Simulation summary

According to r²SCAN+rVV10, Ia-3 Lu2O3(110) on F-43m GaSb(110) has a work per unit area to separate the interface into two free surfaces of 0.58 J m⁻², a smallest cross-interface atomic separation of 1.88 Å and an interface dipole potential step ΔV of -1.08 eV.

At the r²SCAN+rVV10 level, the SrSn(010)/Si₂CN₄(100) interface (remark: this method failed a lab check: work of separation) shows a work per unit area to separate the interface into two free surfaces of 0.88 J m⁻².

According to r²SCAN+rVV10, Pm-3m VRh3(111) on P-3m1 SnS2(0001) (remark: this method failed a lab check: work of separation) has a work per unit area to separate the interface into two free surfaces of 2.58 J m⁻².

At the r²SCAN+rVV10 level, the KDyS₂(101̄4)/tetragonal BaTiO₃(110) interface, lattice match 2 shows a work per unit area to separate the interface into two free surfaces of 1.03 J m⁻², a smallest cross-interface atomic separation of 2.20 Å and an interface dipole potential step ΔV of 0.657 eV.

According to r²SCAN+rVV10, the Zn₂SnO₄(010) [spinel (110)]/Cu₂O(110) interface has a work per unit area to separate the interface into two free surfaces of 1.43 J m⁻², a smallest cross-interface atomic separation of 1.88 Å and an interface dipole potential step ΔV of 0.13 eV.

According to r²SCAN+rVV10, the Na(100)/MgO(100) interface, lattice match 2 (remark: this method failed a lab check: work of separation) has a work per unit area to separate the interface into two free surfaces of 0.235 J m⁻².

At the r²SCAN+rVV10 level, Pnma SrRuO3(010) on F-43m ZnSe(100) (remark: this method failed a lab check: work of separation) shows a work per unit area to separate the interface into two free surfaces of 1.51 J m⁻².

According to r²SCAN+rVV10, the Pd(111)/Ca₂Ga₂O₅(010) interface (remark: this method failed a lab check: work of separation) has a work per unit area to separate the interface into two free surfaces of 1.48 J m⁻².

According to r²SCAN+rVV10, the LaNi₂(111)/CoPt(101) interface has a work per unit area to separate the interface into two free surfaces of 3.23 J m⁻², a smallest cross-interface atomic separation of 2.52 Å and a contact potential difference Φ(LaNi₂) − Φ(CoPt) of -1.83 eV.

According to r²SCAN+rVV10, the ZrN(100)/SnS₂(0001) interface (remark: this method failed a lab check: work of separation) has a work per unit area to separate the interface into two free surfaces of 1.72 J m⁻².

According to r²SCAN+rVV10, the Si₂N₂O(110)/TiS₂(0001) interface has a work per unit area to separate the interface into two free surfaces of 0.45 J m⁻², a smallest cross-interface atomic separation of 1.72 Å and an interface dipole potential step ΔV of 0.08 eV.

According to r²SCAN+rVV10, the GeS(001)/Si(100) interface has a work per unit area to separate the interface into two free surfaces of 0.98 J m⁻², a smallest cross-interface atomic separation of 2.14 Å and an interface dipole potential step ΔV of -0.08 eV.